Simulation summary

Ag1 Mg3 Y4 in P4/mmm by r2SCAN -> formation energy -0.16 eV/atom
N2 P1 S1 Zr4 in P-6m2 by r2SCAN -> formation energy -1.74 eV/atom
C4H12B10O4 in P-1 by r2SCAN+rVV10 -> formation energy -0.39 eV/atom
cubic Laves phase HfV2 by PBEsol -> formation energy 0.04 eV/atom
MgHgCd2Se4 in I-42m by r2SCAN -> formation energy -0.81 eV/atom
Ba1 Cl5 Cs1 Li2 in P4/mmm by r2SCAN+rVV10 -> formation energy -2.47 eV/atom
CaMgLaAg in F-43m by PBEsol -> formation energy -0.15 eV/atom
Hg1 S1 Si1 in Pmn2_1 by RPA@r2SCAN (remark: doubtful: it includes the strain energy of another functional's geometry) -> formation energy -0.05 eV/atom